DFT results

r²SCAN gives scheelite-type samarium(III) arsenate (calculated at 600 K) a lattice contribution to the thermal conductivity parallel to a of 5.0 W/(m·K), a lattice thermal conductivity along the b axis of 5.0 W/(m·K) and a κL along c of 3.6 W/(m·K).
r²SCAN predicts that wurtzite-derived Mg2SbN3 (calculated at 600 K) has a lattice contribution to the thermal conductivity parallel to a of 17 W/(m·K), a lattice thermal conductivity along the b axis of 17 W/(m·K) and a κL along c of 21 W/(m·K).